Simulation summary

crystal	space group	system	functional	remark	thermopower S with 1e+18 carriers/cm³ at 600 K [uV/K]	thermopower S with 1e+19 carriers/cm³ at 600 K [uV/K]	thermopower S with 1e+20 carriers/cm³ at 600 K [uV/K]	thermopower S with 1e+21 carriers/cm³ at 600 K [uV/K]
As3Cd2I	No. 15	mobile electrons	r2SCAN + SOC	-	-508	-314	-147	-50
Ba3Te2Se	Immm	holes	HSE06 + SOC	-	586	391	212	85
alpha-HIO3	-	p-type carriers	HSE06 + SOC	-	731	533	338	157
AgBiF4	No. 123	p-type carriers	HSE06 + SOC	The holes are so heavy that they may hop rather than move in bands, which the calculation assumes	874	676	478	280